Computed values

FeNi₃H in Pm3̄m, no. 221 by r2SCAN meta-GGA => net moment per formula unit 4.89 μB
CoVO₃F in Pc, no. 7 by r²SCAN+U => net moment per formula unit 0.00 μB
TeSO in P1, no. 1 by r²SCAN+rVV10 => net moment per formula unit 0.00 μB
MoSn₂O₆ in P4₂/mnm, no. 136 by HSE06 hybrid DFT (remark: other calculations of this phase find no net moment) => net moment per formula unit 2.00 μB